| compound | symmetry | system | functional | remark | result |
|---|---|---|---|---|---|
| AsBaCu | #187 | conduction electrons | r²SCAN + SOC | The undoped crystal's own electrons and holes change the coefficient by 10 μV/K or more up to 10¹⁹ per cm³ at 300 K, up to 10²⁰ at 600 K and up to 10²¹ at 900 K, and the second set's often at heavier doping and lower temperature too. Those values, of which some even have their sign reversed, hang on the gap, and on giving electrons and holes the same relaxation time. r2SCAN usually makes a gap too narrow. HSE06 gives these bands a gap of 0.55 eV | Seebeck coefficient S at T = 900 K and doping concentration 1e+18 cm⁻³ 84 uV/K; Seebeck coefficient S at T = 900 K and doping concentration 1e+19 cm⁻³ 78 uV/K; Seebeck coefficient S at T = 900 K and doping concentration 1e+20 cm⁻³ 0 uV/K; Seebeck coefficient S at T = 900 K and doping concentration 1e+21 cm⁻³ -223 uV/K |
| Ni2PdSi | #63 | - | r2SCAN | - | Re(ε) at 633 nm -5.1; optical dielectric constant (imaginary part, 633 nm) 19 |